DFT results

Pt3Sn(111) on SnO2(110) (rutile structure); r²SCAN+rVV10; spacing: 1.91 Å
Pt3Sn(111) bonded to MgO(001); r²SCAN+rVV10; spacing: 2.58 Å
Sb(0001) bonded to ThO2(111); r²SCAN+rVV10; spacing: 2.99 Å
Hf(0001) bonded to LiNbO3(11−20); r²SCAN+rVV10 (remark: the interface didn't stay intact); spacing: 1.15 Å